tetragonal Ac$_3$O$_4$At (space group #123)
functional: DFT (r2SCAN)
unit-cell volume (Z = 1): 189.7 Å³

Cr3Si-type NiV$_3$
functional: PET-OMat-S (machine-learned potential)
unit-cell volume (Z = 2): 101.4 Å³

AuRhIn2 (space group P4/mmm)
functional: r2SCAN+rVV10+SOC
unit-cell volume: 70.62 Å³
number of formula units Z: 1
volume per atom: 17.66 Å³

alpha-NiS (space group P63/mmc)
functional: SCAN+rVV10
unit-cell volume: 51.79 Å³
number of atoms in the cell: 4

CaScTaIr2 (space group I-4m2)
functional: HISS
unit-cell volume: 208.2 Å³
number of formula units Z: 2

HgZnSnS4 (space group I-4)
functional: PET-OMAD-S (machine-learned potential)
unit-cell volume: 332.3 Å³
number of formula units Z: 2
volume per atom: 23.74 Å³

rhombohedral CuGeAsS (space group #160)
functional: DFT-PBEsol
unit-cell volume (hexagonal axes, Z = 3): 237.2 Å³
volume per atom: 19.76 Å³

orthorhombic Cd$_2$MgSe$_3$ (space group #44)
functional: DFT (r2SCAN)
unit-cell volume (Z = 2): 335.3 Å³
volume per atom: 27.94 Å³